Calculated properties

Compound, Symmetry, Functional, Result
ZnMg₂Cd₃Se₅Te, No. 8, DFT-HSE06, volume of the conventional unit cell 675.1 Å³; number of formula units Z 2
In₅RhSc, No. 123, DFT-PBEsol, volume of the conventional unit cell 149.3 Å³; number of atoms in the cell 7
Zn₃CdMgSe₅, No. 160, BLYP, volume of the conventional unit cell (hexagonal axes) 813.3 Å³; number of formula units Z 3
LiThNTe, R-3m, optPBE-vdW, "volume of the conventional unit cell (hexagonal axes, 24 atoms) 523.7 Å³"
RhCaAs, No. 189, DFT-r2SCAN, volume of the conventional unit cell 166.0 Å³; number of formula units Z 3
NiCuO₂, No. 12, r2SCAN+U, volume of the conventional unit cell 76.96 Å³; number of formula units Z 2
body-centered cubic Ta, -, EAM (force field), volume of the conventional unit cell (2 atoms) 36.02 Å³
NiIr₄, No. 87, DFT-HSE06, volume of the conventional unit cell 133.5 Å³; number of atoms in the cell 10
rhombohedral GeSe, R3m, PW91, "volume of the conventional unit cell (hexagonal axes, Z = 3) 141.0 Å³"
Ni₃Sr₂KN₃, No. 47, DFT-r2SCAN, volume of the conventional unit cell (Z = 1) 160.7 Å³
Lu3Ru2Ge3, Cmcm, DFT-r2SCAN, volume of the conventional unit cell (Z = 4) 606.1 Å³
Fe2ZnGe, P4/mmm, DFT-PBE, volume of the conventional unit cell 48.62 Å³; number of atoms in the cell 4